With PBEsol, we obtain for Ta₃Ge₅As [C2] a density of states within about 0.2 eV of the Fermi energy of 0.329 states/eV per atom.
With r2SCAN, we obtain for HfRh₄Ag₂Si [P4/mmm] (with the lattice vectors of HfRh₄Zn₂Si) a density of states within about 0.2 eV of the Fermi energy of 0.505 states/eV per atom, a modulus of rigidity (Hill average) of 65.07 GPa, a Young's modulus (Voigt–Reuss–Hill average) of 181.4 GPa, a stiffness matrix element C11 of 376.0 GPa, a stiffness matrix element C12 of 197.6 GPa and a stiffness matrix element C13 of 278.0 GPa.